Simulation summary

cubic Ca2AgIn (Fm-3m, #225)
functional: OFR2
volume of the conventional unit cell (16 atoms): 415.4 Å³

Ba2OsAlO6 (Fm-3m)
functional: DFT-r2SCAN
remark: not the ground state
unit cell volume: 495.7 Å³
number of atoms in the cell: 40
volume per atom: 12.39 Å³

orthorhombic TiMoSi4C6 (Pmm2, #25)
functional: MACE-MPA-0 (machine-learned potential)
unit cell volume: 134.9 Å³
number of atoms in the cell: 12
volume per atom: 11.24 Å³

SnSiO4 (Cmmm)
functional: DFT-r2SCAN
volume of the conventional unit cell: 118.2 Å³
number of formula units Z: 2
volume per atom: 9.850 Å³

Zn2OSe (I-42d)
functional: DFT-HSE06
unit-cell volume: 267.4 Å³
number of atoms in the cell: 16

orthorhombic Pb2ZrNbO6 (Pmm2, #25)
functional: DFT-r2SCAN
unit cell volume: 140.9 Å³
number of atoms in the cell: 10

cubic Ba2P (Fm-3m, #225)
functional: HSEsol
volume of the unit cell (12 atoms): 434.5 Å³
volume per atom: 36.21 Å³

galena (PbS) (Fm-3m, #225)
functional: PET-MAD-S 1.6 (machine-learned potential)
volume of the unit cell: 214.2 Å³
number of formula units Z: 4
volume per atom: 26.78 Å³

BiI (P63/mmc)
functional: PBE+D3(BJ)
volume of the conventional unit cell (Z = 2): 184.2 Å³

scheelite SrWO4 (I41/a, #88)
functional: r²SCAN+rVV10
volume of the conventional unit cell (Z = 4): 345.7 Å³
volume per atom: 14.40 Å³

trigonal Zr2Cu4ZnAl (P-3m1, #164)
functional: PET-OMat-S (machine-learned potential)
unit cell volume: 123.6 Å³
number of atoms in the cell: 8

Sc3Pd2In4 (P-6)
functional: PET-OMAD-S (machine-learned potential)
unit cell volume (9 atoms): 179.4 Å³
volume per atom: 19.93 Å³

BaPb2(BO3)2 (P-3)
functional: r²SCAN+rVV10
cell volume (11 atoms): 197.8 Å³
volume per atom: 17.98 Å³

orthorhombic Ca3IrO5 (Pmma, #51)
functional: DFT-r2SCAN
unit-cell volume: 1021 Å³
number of atoms in the cell: 72

β-NiGa
functional: DFT-PBE
unit cell volume: 24.84 Å³
number of formula units Z: 1

tetragonal CaPd4As2 (P42/mnm, #136)
functional: DFT-r2SCAN
unit cell volume: 242.5 Å³
number of formula units Z: 2

rhombohedral Pt3CuAl3 (R3m, #160)
functional: DFT-r2SCAN
unit cell volume (hexagonal axes): 307.9 Å³
number of atoms in the cell: 21

monoclinic Y2SiTe (C2/m, #12)
functional: TM
cell volume: 211.5 Å³
number of atoms in the cell: 8

cubic ZnS
functional: r²SCAN+D3(BJ)+SOC
unit-cell volume: 154.2 Å³
number of atoms in the cell: 8

monoclinic Na2PbSnO4 (P2/c, #13)
functional: DFT-r2SCAN
unit cell volume (16 atoms): 226.1 Å³
volume per atom: 14.13 Å³

rhombohedral BaPb2As2 (R-3m, #166)
functional: r²SCAN+rVV10
unit cell volume (hexagonal axes): 474.6 Å³
number of atoms in the cell: 15
volume per atom: 31.64 Å³

WMn2B4 (Immm)
functional: DFT-PBE
conventional cell volume (14 atoms): 119.6 Å³

monoclinic LaLuO3 (P21/m, #11)
functional: DFT-r2SCAN
unit cell volume: 145.1 Å³
number of formula units Z: 2

monoclinic Pb2CdO2Cl2 (C2/m, #12)
functional: r²SCAN+rVV10
unit cell volume (14 atoms): 299.4 Å³
volume per atom: 21.39 Å³

HgGa4As4Te (P1)
functional: r²SCAN+rVV10
volume of the conventional unit cell (Z = 1): 246.3 Å³
volume per atom: 24.63 Å³

MoAg (Pmma)
functional: MACE-MPA-0 (machine-learned potential)
volume of the conventional unit cell: 66.45 Å³
number of atoms in the cell: 4

trigonal EuW18S35 (P3m1, #156)
functional: r²SCAN+rVV10
cell volume: 992.0 Å³
number of atoms in the cell: 54

trigonal Mo3Te2S4 (P3m1, #156)
functional: r²SCAN+rVV10
volume of the conventional unit cell: 188.5 Å³
number of atoms in the cell: 9

cubic Ba4Bi3NiO12 (Im-3m, #229)
functional: r²SCAN+U
unit cell volume (40 atoms): 610.8 Å³

trigonal PtSeTe (P3m1, #156)
functional: PBE+D3(BJ)
volume of the conventional unit cell: 65.33 Å³
number of atoms in the cell: 3
volume per atom: 21.78 Å³

cubic CsPbF3 (Pm-3m, #221)
functional: DFT-r2SCAN
cell volume V (Z = 1): 113.0 Å³
volume per atom: 22.59 Å³

tetragonal TiTaO4 (P-4m2, #115)
functional: DFT-r2SCAN
unit-cell volume (Z = 1): 61.53 Å³